Calculated properties

Compound	Space group	Case	Method	Result
Ga2IrCa2	C2/m, monoclinic	-	r²SCAN	absorptive part of the interband relative permittivity at 0.5 eV 67; absorptive part of the interband relative permittivity at 0.75 eV 36; absorptive part of the interband relative permittivity at 1 eV 27; absorptive part of the interband relative permittivity at 1.25 eV 19; absorptive part of the interband relative permittivity at 1.5 eV 18; absorptive part of the interband relative permittivity at 2 eV 15
PbTa7O9	P4/mmm	-	r²SCAN	calculated density 12.45 g/cc; average distance from each atom to its closest neighbor 2.134 Å; a 4.181 Å; cell length c 12.35 Å; average Pb-site bond length (12 nearest neighbors) 2.884 Å
Li2CuW2O8	P-1	at 300 K	r²SCAN	lattice thermal conductivity (kL) 4.8 W m⁻¹ K⁻¹; isotopically pure lattice thermal conductivity 4.8 W m⁻¹ K⁻¹; lattice thermal conductivity κL for 100 nm grains 3.5 W m⁻¹ K⁻¹; thermal diffusivity of the lattice 1.7 mm²/s; ρc_v 2.86 MJ/(m³ K); heat-capacity-weighted phonon–phonon linewidth in per cent of frequency 2.4
TaMnSr2O6	P2_1/c, monoclinic	evaluated at temperature T = 300 K	r2SCAN+U	single-grain lattice thermal conductivity κl (a axis, 100 nm grain) 2.9 W m⁻¹ K⁻¹; intragrain lattice thermal conductivity along b for a grain size of 100 nm 3.0 W m⁻¹ K⁻¹; phonon thermal conductivity in the c direction inside one 100 nm grain 2.7 W m⁻¹ K⁻¹